Calculations on rhombohedral Al5P3As2 (space group R3m, No. 160) with PBE yield a unit-cell volume (hexagonal axes) of 656.9 Å³, a number of atoms in the cell of 30 and a volume per atom of 21.90 Å³.

Calculations on Pd3Cu (space group Cmmm) with r2SCAN yield a unit-cell volume (8 atoms) of 113.4 Å³.

Calculations on monoclinic BaSr5SSe3Te2 (space group Cm, No. 8) with r2SCAN+D4 yield a unit-cell volume (Z = 2) of 795.9 Å³.

With r2SCAN, we obtain for Y11Mg9Co4 (space group Cmmm) a unit-cell volume of 1191 Å³, a number of atoms in the cell of 48 and a volume per atom of 24.81 Å³.

Calculations on α-germanium nitride with PBEsol yield a unit-cell volume of 349.1 Å³ and a number of atoms in the cell of 28.

Calculations on cubic Na6HSe2Cl (space group Fm-3m, No. 225) with r2SCAN+rVV10 yield a unit-cell volume (40 atoms) of 841.6 Å³.

Calculations on MgRuGe (space group I4mm) with r2SCAN yield a unit-cell volume of 91.14 Å³ and a number of formula units Z of 2.

With r2SCAN, we obtain for rhombohedral BaCu2Sn (space group R-3m, No. 166) a unit-cell volume (hexagonal axes, Z = 3) of 298.2 Å³.

Calculations on tetragonal Ca2InO3F (space group P4/nmm, No. 129) with PBEsol yield a unit-cell volume (Z = 2) of 201.9 Å³.

Calculations on rhombohedral TiSn3S7Te (space group R3m, No. 160) with PET-MAD-S 1.6 (machine-learned potential) yield a unit-cell volume (hexagonal axes) of 869.1 Å³, a number of formula units Z of 3 and a volume per atom of 24.14 Å³.

With r2SCAN, we obtain for Na3(HSO4)(SO4)·H2O (space group P1) a unit-cell volume of 204.3 Å³, a number of formula units Z of 1 and a volume per atom of 12.02 Å³.

With PBEsol, we obtain for tetragonal VPt3Zn2 (space group P4/mmm, No. 123) a unit-cell volume of 83.58 Å³ and a number of atoms in the cell of 6.

With PET-OMat-S (machine-learned potential), we obtain for monoclinic FeCo2Rh (space group C2/m, No. 12) a unit-cell volume of 92.23 Å³ and a number of formula units Z of 2.

Calculations on Ni3TeO6 (space group R3) with BEEF-vdW yield a unit-cell volume (hexagonal axes, Z = 3) of 325.8 Å³ and a volume per atom of 10.86 Å³.

With mBEEF, we obtain for α-PbO2-type germania (space group Pbcn, No. 60) a unit-cell volume of 109.5 Å³ and a number of atoms in the cell of 12.

Calculations on trigonal MoReSe4 (space group P-3m1, No. 164) with PBE+D3(BJ) yield a unit-cell volume (12 atoms) of 232.8 Å³ and a volume per atom of 19.40 Å³.

Calculations on monoclinic Y3Sc2AlN6 (space group Cm, No. 8) with PET-MAD-S 1.6 (machine-learned potential) yield a unit-cell volume of 303.0 Å³ and a number of formula units Z of 2.

Calculations on NdHO (space group F-43m) with r2SCAN+rVV10 yield a unit-cell volume (12 atoms) of 168.7 Å³.

Calculations on Y2Re3Ru (space group R-3m) with r2SCAN yield a unit-cell volume (hexagonal axes, 18 atoms) of 331.2 Å³.

Calculations on monoclinic Ge3Sn2SiN8 (space group Pm, No. 6) with PET-MAD-S 1.6 (machine-learned potential) yield a unit-cell volume (14 atoms) of 186.2 Å³.

Calculations on sulvanite copper tantalum sulfide with PET-OMat-S (machine-learned potential) yield a unit-cell volume of 169.1 Å³ and a number of formula units Z of 1.

Calculations on orthorhombic Ca5Sn2 (space group Cccm, No. 66) with r2SCAN yield a unit-cell volume of 910.0 Å³ and a number of formula units Z of 4.

Calculations on BiCo2GaO5 (space group Pca21) with r2SCAN+U+rVV10 yield a unit-cell volume of 465.5 Å³ and a number of atoms in the cell of 36.

Calculations on tetragonal PtPd2Au (space group P4/mmm, No. 123) with WC yield a unit-cell volume of 61.84 Å³ and a number of formula units Z of 1.